First-principles data

Task: estimate the DFT (PBEsol) result for fluorite-type PtAl$_{2}$ (under 4.5 GPa).
Answer: lowest ω$_{opt}$(Γ) (< 0 if imaginary) 254.2 cm^-1 and 300 K electron mean free path 13.80 nm